Calculated properties

ordered Sn₀.₄Si₀.₆C [R3m, no. 160] | GGA-PBE | volume of the unit cell (hexagonal axes) 384.6 Å³ | number of atoms in the cell 30 | volume per atom 12.82 Å³
stishovite (SiO2) [P42/mnm] | LDA | volume of the unit cell 46.59 Å³ | number of formula units Z 2 | volume per atom 7.765 Å³